Formula, Symmetry, Case, Theory, Lowest energy found relative to the nearest-neighbour configuration for defects 3.89 Å apart in charge state -2 [eV]
beta-Si3N4, P63/m, B on Si's site next to B on Si's site, r2SCAN, -0.27